| crystal | space group | case | method | remark | result | measured |
|---|---|---|---|---|---|---|
| W3AgO8 | C2/m | - | MACE-MPA-0 (machine-learned potential) | - | shear modulus (Hill average) 4.92 GPa; Young's modulus (Hill average) 12.92 GPa; Poisson's ratio (Hill average) 0.312; longitudinal speed of sound in a polycrystal 2.128 km/s; transverse speed of sound in a polycrystal 1.113 km/s; elastic Debye temperature 123.0 K | - |
| ScIr3B | Pm-3m, no. 221 | - | r2SCAN | - | bulk modulus 257 GPa | - |
| Ba3Cu2O6 | I4/mmm, no. 139 | - | r2SCAN | - | plasma frequency 1.22 eV; rms Fermi velocity 2.16 ×10⁵ m/s; resistivity times mean free path 73.4 ×10⁻¹⁶ Ω m²; lowest plasma frequency 0.44 eV; highest plasma frequency 1.46 eV; resistivity times mean free path along best axis 51.7 ×10⁻¹⁶ Ω m² | - |
| zirconium trisulfide | P21/m, no. 11 | under uniaxial strain of +2.25% in the [100] direction, other dimensions fixed | LC-ωPBE | - | computed smallest direct gap 6.915 eV | unstrained ZrS3 (ZrSe3 type, P21/m): smallest direct gap = 2.57 eV (single crystal, E perpendicular to b, optical absorption) |
| Ba2HfO4 | Pbam | - | r2SCAN | - | elastic constant (C44) 57.5 GPa; elastic constant (C55) 26.7 GPa; elastic constant (C66) 50.8 GPa | - |
| SrPd2F11 | I4/mcm, no. 140 | - | r2SCAN | - | bulk modulus 49 GPa | - |
| MoMnP | Pnma, no. 62 | - | the RPA on a reaction (on r²SCAN's orbitals) | - | energy given off on taking up solid S by the RPA 2.14 eV per S atom | - |
| ordered Na0.5Li1.5Si3 | Pnma, no. 62 | electrons in the conduction band | r²SCAN with spin–orbit coupling | The undoped crystal's own electrons and holes change the coefficient by 10 μV/K or more up to 10¹⁸ per cm³ at 300 K, up to 10¹⁹ at 600 K and up to 10²⁰ at 900 K, and the second set's often at heavier doping and lower temperature too. Those values, of which some even have their sign reversed, hang on the gap, and on giving electrons and holes the same relaxation time. r2SCAN usually makes a gap too narrow. HSE06 gives these bands a gap of 0.47 eV | Seebeck coefficient at 900 K (doping 1e+20 per cm³) -242 μV/K; Seebeck coefficient at 900 K (doping 1e+21 per cm³) -129 μV/K | - |
| ordered Rb0.5Li0.5F | C2/c, no. 15 | (110) face, Li-terminated, with F beneath, from the bulk band edges | r2SCAN | - | surface electron affinity -0.1 eV | - |
| K3Y3TiS8 | R-3m, no. 166 | - | r²SCAN+rVV10 | - | field gradient Vzz (Ti) 0.122 ×10²¹ V/m²; field gradient's asymmetry (Ti) 0.00; quadrupole coupling size (Ti) 0.729 MHz; highest NQR line (Ti) 0.156 MHz | - |
| SrGa2Te4 | I422, no. 97 | - | r²SCAN+rVV10 | - | powder d 0.00 pm/V; largest d with pump and harmonic polarised alike 0.00 pm/V | - |
| Heusler MnCo2Ge | - | +1.5% biaxial strain parallel to (001) | PBEsol | - | density 8.912 g/cm³; mean distance to the nearest neighbour 2.459 Å; shortest distance from Ge to its first shell of neighbours 2.459 Å; longest distance from Ge to its first shell of neighbours 2.459 Å; strain normal to the (001) plane -1.714 % | - |
| Cu2ZnB2O6 | P21/c, no. 14 | - | HSE06 | - | sizes of the largest moments within atomic spheres (Cu) 0.75 μB; sizes of the largest moments within atomic spheres (O) 0.14 μB | - |
| Ag2TiV2S6 | C2/m, no. 12 | - | HSE06 | - | computed band gap 0.6 eV | - |
| Cs3Ag2PdF9 | P-3m1, no. 164 | - | HSE06 | - | computed band gap 0.6 eV | - |
| ScGaAl3As5 | Imm2, no. 44 | - | r2SCAN | doubtful | electron effective mass 1.49 m_e | - |
| CaHfV2O8 | I-4m2 | - | r2SCAN | - | strongest Raman line 925 cm-1; strongest Raman line percent of area 30; strongest Raman line efficiency 430 ×10⁻⁹ per cm per sr; total Raman efficiency 1400 ×10⁻⁹ per cm per sr; mean electronic permittivity 4.31 | - |
| alpha-titanium nitride iodide | - | for T = 300 K | r²SCAN+rVV10 | - | frequency below which heat is carried (50%) 56 cm-1; frequency below which heat is carried (90%) 412 cm-1 | - |
| CrTa2Se4 | C2/m, no. 12 | - | PBEsol | - | density of states within about 0.2 eV of the Fermi level 0.498 states/eV per atom; spin polarisation near the Fermi level 35.10 %; largest spin moment on one atom 3.074 μB | - |
| strontium manganite | R-3c, no. 167 | FM ordering | PBEsol | - | lattice constant a 5.367 Å; lattice constant c 13.03 Å; density 5.842 g/cm³; mean distance to the nearest neighbour 2.021 Å | - |
| Sr3Al3Ge2SbO14 | P321, no. 150 | - | r2SCAN | - | static dielectric constant 10 | - |
| C11H17NO4 | Cc, no. 9 | - | r²SCAN+rVV10 shifted to the HSE06 gap | - | refractive index at 589 nm (at 41° from c) 1.52; refractive index at 589 nm (along b) 1.61; refractive index at 589 nm (at 42° from a) 1.63 | - |
| cubic Pb2MgTeO6 | - | - | r2SCAN | - | bulk modulus 136 GPa | - |
| Pb2PtPuO6 | C2/m, no. 12 | - | r2SCAN | - | sizes of spin moments (with spin-orbit coupling, Pu) 1.85 μB | - |
| In2TeSe2 | I41md, no. 109 | - | r²SCAN+rVV10 | - | bulk over shear modulus 1.58; longitudinal sound speed 2.57 km/s; transverse sound speed 1.51 km/s; mean sound speed 1.67 km/s; Debye temperature 154 K; minimum lattice thermal conductivity 0.30 W/(m K) | - |
| Sr5Ca2Sn3N2 | Cmmm | - | r2SCAN | - | interband ε2 (0.5 eV) 6.4; interband ε2 (0.75 eV) 4.3; interband ε2 (1 eV) 5.6; interband ε2 (1.25 eV) 6.7; interband ε2 (1.5 eV) 9.5; interband ε2 (2 eV) 11 | - |
| Mg2HfRh3 | P-3m1 | - | r2SCAN | - | bulk modulus 155 GPa | - |
| NbAuAl2 | P4/mmm | - | r2SCAN | - | shear modulus 75.7 GPa; Young's modulus 195 GPa; Poisson ratio 0.29; density 8.87 g/cm³; hydrostatic bulk modulus 155 GPa; universal anisotropy index 0.24 | - |
| MgPt2Cu | I4/mmm, no. 139 | - | r2SCAN | - | mean Bader basin volume (Mg) 4.9 Å³; mean Bader basin volume (Pt) 20.6 Å³; mean Bader basin volume (Cu) 11.6 Å³ | - |
| CaRhP | P42/mmc, no. 131 | - | LDA | - | density of states within about 0.2 eV of the Fermi level 0.608 states/eV per atom | - |
| H-phase Ti2AlN | - | Sb_{Ti}, substitution level 1/16 | OFR2 | doubtful: it includes the strain energy of another functional's geometry | substitution energy 4.6 eV | - |
| Ba5SiSb2 | Pnma | - | r²SCAN+rVV10 | - | energy above hull 0.0 meV/atom; cohesive energy 3.71 eV/atom; density 4.91 g/cm³; formation energy with spin-orbit coupling -1.023 eV/atom | - |